Simulation summary

Q: What does r²SCAN give for SnAu₂Sr₂ [C2/c, monoclinic]?
A: The width of the energy range where the principal components of Re ε differ in sign is 0.00 eV and the interband ε_2 averaged over 800–2500 nm is 43.

Q: What does r²SCAN+U give for Ba₄Mn₃O₁₀B [Amm2, orthorhombic]?
A: The modulus of rigidity (G) is 59.5 GPa, the elastic modulus (E) is 153 GPa, the Poisson's ratio ν is 0.28, the density ρ is 5.82 g/cm³, the incompressibility K is 116 GPa and the universal anisotropy index (5G_V/G_R + K_V/K_R − 6) is 0.10.